Computed values

compound; space group; system; functional; remark; result; experiment
SrTbAuTe3 (strontium terbium gold telluride); Cmcm, No. 63; -; HSE; 4f levels left out; "theoretical direct band gap 1.40 eV; theoretical fundamental gap including spin–orbit effects 1.00 eV; theoretical lowest direct energy gap with spin–orbit effects 1.21 eV"; -
Ir2RhAl3 intermetallic; Cmmm, No. 65; -; optB88-vdW; without LO-TO splitting; highest phonon wavenumber at q = 0 (without LO–TO splitting) 346 cm^-1; -
Ca2IrAl; R3m; -; r2SCAN+rVV10; -; "Fermi-level DOS including spin-orbit effects 0.58 per eV per atom; E_coh (SOC) 4.22 eV atom⁻¹"; -
BaAl4O7 (barium aluminum oxide); Pmn21, No. 31; -; r²SCAN; -; "maximum longitudinal piezoelectric stress coefficient 1.80 C/m²; maximum longitudinal piezoelectric strain coefficient 16.4 pC/N; maximum shear piezoelectric charge constant 12.0 pC/N; magnitude of the piezoelectric charge constant under hydrostatic pressure 18.0 pC/N; piezoelectric voltage constant g_33 maximized over crystal orientation 137 mV m/N; maximum thickness-mode electromechanical coupling coefficient k_t² 24.9 %"; -
Y5PTe4; I4/mmm, No. 139; -; r2SCAN+rVV10; -; "ε_1 at 633 nm 3.0; imaginary part of the dielectric constant at a wavelength of 633 nm 5.4"; -
LuScTa2O8 (lutetium scandium tantalum oxide); P2, No. 3; -; r²SCAN; -; volume 12.1 Å³/atom; -
La3Pd2Sn2 intermetallic; Pbcm, No. 57; -; r²SCAN; -; "Pd–Sn nearest-neighbor distance 2.74 Å; La–Pd nearest-neighbor distance 3.00 Å; La–Sn nearest-neighbor distance 3.30 Å"; -
La8Au2Al intermetallic; Imm2, No. 44; -; r²SCAN; -; "ε_1 at 633 nm -13; imaginary part of the dielectric constant at a wavelength of 633 nm 24"; -
BaSrCa2Pt intermetallic; P4/mmm, No. 123; -; r²SCAN; -; ρ_0 × λ (∥ c) 31.45 10⁻¹⁶ Ω m²; -
TiAl2Ge (titanium aluminum germanide); I4/mmm, No. 139; -; r²SCAN; -; "optical reflectivity R at 450 nm 60 %; optical reflectivity R at 550 nm 56 %; optical reflectivity R at 633 nm 59 %; optical reflectivity R at 650 nm 59 %"; -
Pnma Ni2Ge(001) on Pna21 MgGeN2(010); -; -; r2SCAN+rVV10; -; "shortest nearest-neighbor distance across the interface 1.83 Å; interface dipole 0.47 eV"; -
LiZnBO3; Cc, No. 9; -; HSE; -; "theoretical direct band gap 5.93 eV; theoretical density 3.65 g/cm³; E_hull (compound itself excluded from the hull) 13 meV/atom"; -
Yb2CN2Cl2; C2/m, No. 12; -; HSE06+BSE; -; "ground-state direct-exciton binding energy 1.845 eV; refractive index at 589 nm including excitonic effects 1.971"; -
YSc2SnN; P4/mmm; -; r²SCAN; -; "5p orbital population per Sn atom (occupied states) 3.3; DOS-weighted average of E − E_F over occupied Sn 5p states -2.96 eV; 2p orbital population per N atom (occupied states) 4.2; DOS-weighted average of E − E_F over occupied N 2p states -4.51 eV"; -
Sc3Mn2PdGe3 (scandium manganese palladium germanide); Amm2, No. 38; -; r²SCAN; -; "3d orbital population per Sc atom (occupied states) 1.9; DOS-weighted average of E − E_F over occupied Sc 3d states -2.23 eV; 3d orbital population per Mn atom (occupied states) 5.6; DOS-weighted average of E − E_F over occupied Mn 3d states -3.22 eV; 4d orbital population per Pd atom (occupied states) 9.3; DOS-weighted average of E − E_F over occupied Pd 4d states -3.74 eV"; -
monocalcium dialuminate; Pmn21, No. 31; -; r²SCAN; -; theoretical direct band gap 4.83 eV; -
Ti4VN4; I4/m; -; rVV10; -; mean density of states in a window of roughly ±0.2 eV centred on E_F 0.475 states/eV per atom; -
Y4SnTe3 (yttrium tin telluride); Cmmm, No. 65; -; r2SCAN+rVV10; -; "shear modulus 36.4 GPa; Young modulus 91.6 GPa; Poisson ratio (ν) 0.26; theoretical density 6.06 g/cm³; bulk modulus (K) 63.4 GPa; universal anisotropy index A^U 1.7"; -
SrPd5(10-10) on a TaB(010) substrate; -; -; r2SCAN+rVV10; -; "W_sep 5.45 J/m2; shortest nearest-neighbor distance across the interface 2.32 Å; contact potential difference Φ(SrPd5) − Φ(TaB) 0.881 eV"; -
NdAu2Si2; I4/mmm; -; r²SCAN; -; "optical reflectivity R at 450 nm 50 %; optical reflectivity R at 550 nm 49 %; optical reflectivity R at 633 nm 49 %; optical reflectivity R at 650 nm 50 %"; -
Nb5Ge0.75Ga2.25; I4/mcm, No. 140; random solid solution; r²SCAN; -; "average Nb–Ge bond length 2.78 Å; average Nb–Ga bond length 2.79 Å; average Ge–Ga bond length 2.56 Å; average Ga–Ga nearest-neighbor distance 2.52 Å"; -
CsK2NbO4 (cesium potassium niobium oxide); I-42m, No. 121; -; r²SCAN; -; "electric field gradient V_zz at Cs -5.04 ×10²¹ V/m²; Cs quadrupolar asymmetry parameter η_Q 0.00; magnitude of the Cs quadrupole coupling constant 0.418 MHz; highest-frequency Cs NQR line 0.090 MHz; electric field gradient V_zz at K 4.38 ×10²¹ V/m²; K quadrupolar asymmetry parameter η_Q 0.00"; -
gamma′-divanadium pentoxide; -; -; r²SCAN; -; heat of formation -2.44 eV atom⁻¹; V2O5 (orthorhombic, Pmmn): formation enthalpy = -1551 kJ/mol, or -2.296 eV/atom (298 K)
TeSe; P1, No. 1; O atom occupying a Se lattice site (OSe), 1a (0.5, 0.22, 0.17); r2SCAN+rVV10 with HSE06 band edges; further charges may be stable; "charge-state transition level (0/-2) referenced to the VBM 0.69 eV; charge-state transition level (0/-2) under the CBM 0.32 eV"; -